Calculated properties

compound  theory  net moment per formula unit [μB]
tetragonal MoO<sub>2</sub>  PBE  2.00